Simulation summary

* Sr-In-Bi compound SrIn₃Bi₃ in P2₁/m, No. 11: r²SCAN+rVV10 hull distance 103 meV atom⁻¹, cohesive energy E_c 2.75 eV per atom, DOS at E_F 0.42 per eV per atom, γ_band 6.86 mJ/(mol K²), D_calc 8.04 g/cm^3, formation energy with SOC -0.246 eV per atom